DFT results

- monoclinic La2 Se3 (#11): r²SCAN+rVV10 theoretical energy band gap 1.07 eV [measured: La2 Se3 (I-43d): band gap 2.3 eV]